Simulation summary

DFT (PBEsol) run on MgAlInS4 (P222) finished: unit cell volume (Z = 1) = 161.4 Å³, volume per atom = 23.06 Å³
r2SCAN meta-GGA run on tetragonal NaLiW₂N₂F₈ (P4̄) finished: unit cell volume (14 atoms) = 208.6 Å³
r2SCAN meta-GGA run on spinel CoNi2O4 (Fd-3m) finished: unit cell volume = 540.3 Å³, number of formula units Z = 8
PET-OMAD-S+D3(BJ) (machine-learned potential) run on LiInW2O8 (P2) finished: unit cell volume = 136.2 Å³, number of atoms in the cell = 12, volume per atom = 11.35 Å³
PET-MAD-S 1.6 (machine-learned potential) run on B2 PbTe finished: unit cell volume (2 atoms) = 63.71 Å³
r2SCAN meta-GGA run on hexagonal TaNb₂N₃ (P6̄2m) finished: unit cell volume (6 atoms) = 65.10 Å³
r2SCAN+U run on hexagonal CuFeRh₂O₅ (P6₃/mmc) finished: unit cell volume (18 atoms) = 203.9 Å³
r2SCAN meta-GGA run on rhombohedral AsNi₂GaO₆ (R3) finished: unit cell volume (hexagonal axes, 30 atoms) = 285.9 Å³, volume per atom = 9.529 Å³
r2SCAN+rVV10 run on BaBi3 (Pm-3m) finished: unit cell volume (Z = 1) = 133.7 Å³, volume per atom = 33.42 Å³
r2SCAN+rVV10 run on trigonal Be₂PoTe (P3m1) finished: unit cell volume (4 atoms) = 94.64 Å³
PET-OMAD-S (machine-learned potential) run on cubic Pb₄Se₃S (Pm3̄m) finished: unit cell volume = 222.2 Å³, number of formula units Z = 1, volume per atom = 27.78 Å³
DFT (PBE) run on rhombohedral NaYbS₂ (R3̄m) finished: unit cell volume (hexagonal axes) = 265.3 Å³, number of atoms in the cell = 12
r2SCAN+U run on Fe4Ta2O9 (Cc) finished: unit cell volume (60 atoms) = 678.0 Å³
r2SCAN meta-GGA run on Li2NbSbO6 (C2) finished: unit cell volume (20 atoms) = 235.2 Å³, volume per atom = 11.76 Å³
rev-vdW-DF2 run on orthorhombic BiOS (Cmce) finished: unit cell volume (Z = 8) = 442.6 Å³
SevenNet-l3i5 (machine-learned potential) run on triclinic ZnCrP₂O₇ (P1) finished: unit cell volume = 130.4 Å³, number of formula units Z = 1
DFT (PBEsol) run on tetragonal CdSnN₂ (I4̄2d) finished: unit cell volume = 245.8 Å³, number of atoms in the cell = 16
PBE+U run on Rb2K2Co3O5 (P-1) finished: unit cell volume = 416.2 Å³, number of atoms in the cell = 24, volume per atom = 17.34 Å³
r2SCAN+rVV10 run on monoclinic SiSe₂ (P2/c) finished: unit cell volume (Z = 10) = 835.5 Å³
SCAN run on tetragonal Ga₄NPAs₂ (P4̄m2) finished: unit cell volume (8 atoms) = 150.6 Å³
WC run on cubic Sr (Fm3̄m) finished: unit cell volume = 189.6 Å³, number of atoms in the cell = 4
r2SCAN meta-GGA run on hexagonal ScRuSi finished: unit cell volume = 138.2 Å³, number of atoms in the cell = 9
DFT (PBE) run on Ge4Si (Imm2) finished: unit cell volume = 465.9 Å³, number of formula units Z = 4
optB86b-vdW run on tetragonal SnO₂ (P4₂/nmc) finished: unit cell volume (6 atoms) = 69.54 Å³
OFR2 run on ReB2-type RuB₂ (P6₃/mmc) finished: unit cell volume = 53.23 Å³, number of formula units Z = 2
r2SCAN meta-GGA run on orthorhombic Tb₂Ni₂Al (Immm) finished: unit cell volume = 186.0 Å³, number of atoms in the cell = 10
DFT (PBE) run on hexagonal K₂TlBi (P6₃/mmc) finished: unit cell volume = 333.3 Å³, number of formula units Z = 2, volume per atom = 41.66 Å³
r2SCAN meta-GGA run on trigonal Mn₂RuC₆As₆ (P3̄1m) finished: unit cell volume = 330.1 Å³, number of atoms in the cell = 15
DFT (PBE) run on tetragonal MgAl₂ZrO₆ (P4/mmm) finished: unit cell volume = 98.13 Å³, number of atoms in the cell = 10
HSE06 hybrid DFT run on tetragonal BaAu₂InSn (I4̄m2) finished: unit cell volume (10 atoms) = 264.0 Å³
r2SCAN meta-GGA run on monoclinic Cu₄LiAl (C2/m) finished: unit cell volume = 144.5 Å³, number of formula units Z = 2, volume per atom = 12.04 Å³
r2SCAN meta-GGA run on trigonal BaLaCu₂As₂ (P3̄m1) finished: unit cell volume = 139.3 Å³, number of atoms in the cell = 6